Simulation summary

formula, space group, case, method, surface electron affinity [eV]
α-FeF₃, -, "(101̄4) facet, F termination above FeF, from the bulk band edges", r2SCAN+U, 7.1
CdSb₂, Pna2₁, "(110) facet, Cd termination above CdSb₂, from the bulk band edges", r2SCAN+rVV10, 3.7
SbPO₄, P2₁/m, "(101) facet, O termination above O and P, from the bulk band edges", hybrid DFT (HSE06), 2.9
Hf₂MoO₆, P1̄, "(012) facet, O termination above O and Hf₂MoO₂, from the bulk band edges", hybrid DFT (HSE06), 4.5
PbSb₂Te₄, R3̄m, "(101̄10) facet, Te termination above Sb, from the bulk band edges", r2SCAN+rVV10, 4.0
Ba₄TiRu₃O₁₂, R3̄m, "(011̄2) facet, BaO termination above BaO, from the bulk band edges", hybrid DFT (HSE06), 1.5
MgZn₂N₂, P3̄m1, "(101̄1) facet, film thickness 12.8 Å", r2SCAN+D3(BJ), 3.2
HgTl₂SnI₄, C2/m, "(010) facet, film thickness 7.0 Å", hybrid DFT (HSE06), 3.5